First-principles data

[PBEsol] Co3PdGe4 (C2/m, #12): volume = 13.5 Å³ per atom
[r2SCAN] Ag4MnSb2S6 (001) (P2_1/c, #14), outermost layer S, subsurface Sb, from the bulk band edges: surface electron affinity = 3.97 eV
[r2SCAN] Co3GaGe3 (P-1): bulk modulus = 141 GPa
[r²SCAN+rVV10] Ba6SeS3Cl2 (C2/m, #12): formation energy = -2.39 eV per atom
[r2SCAN] SrRhCuSb2 (P4/nmm, #129): nearest neighbours (Rh–Sb) = 2.62 Å, nearest neighbours (Cu–Sb) = 2.69 Å, nearest neighbours (Sr–Sb) = 3.44 Å
[r2SCAN] Sr3Pd2Pt2Ga4 (P-3m1, #164): states at the Fermi level per eV per atom of its element (Sr 4d) = 0.41, states at the Fermi level per eV per atom of its element (Pd 4d) = 0.18, states at the Fermi level per eV per atom of its element (Pt 5d) = 0.24, states at the Fermi level per eV per atom of its element (Ga 4s) = 0.065, states at the Fermi level per eV per atom of its element (Ga 4p) = 0.67
[HSE06] T′-neodymium cuprate (I4/mmm, #139), single point on the r2SCAN geometry (remark: on the structure from r²SCAN, of the electrons alone, at long wavelengths): refractive index = 2.17, birefringence = 0.268
[HSE12s] CoAl2 (Cmcm, #63): volume = 12.5 Å³ per atom
[PET-OMat-S+D3(BJ) (machine-learned potential)] Ga2Al5N7 (R3m, #160): lowest optical phonon at the zone centre (negative if imaginary) = 85.26 cm⁻¹, mean lattice thermal conductivity at 300 K = 123.5 W/(m K), lattice thermal conductivity across the c axis at 300 K = 152.3 W/(m K), lattice thermal conductivity along the c axis at 300 K = 66.04 W/(m K), mean lattice thermal conductivity at 300 K with a single isotope of each element = 130.6 W/(m K)
[r²SCAN+rVV10 shifted to the HSE06 gap] Pb3O2(CO3) (Pnma, #62): refractive index at 589 nm (along a) = 2.31, refractive index at 589 nm (along b) = 2.33, refractive index at 589 nm (along c) = 2.16
[r²SCAN+U] Mn2ZrGe4O12 (P4/nbm, #125), for T = 600 K: lattice thermal conductivity within one 100 nm grain (a) = 1.9 W/(m K), lattice thermal conductivity within one 100 nm grain (b) = 1.9 W/(m K), lattice thermal conductivity within one 100 nm grain (c) = 2.3 W/(m K)
[r2SCAN] Hf3Rh4Ag (R-3m, #166) (remark: elastically unstable): elastic constant (C11) = 263 GPa, elastic constant (C12) = 181 GPa, elastic constant (C13) = 135 GPa, elastic constant (C33) = 294 GPa, elastic constant (C44) = 7.3 GPa, elastic constant (C14) = -48.7 GPa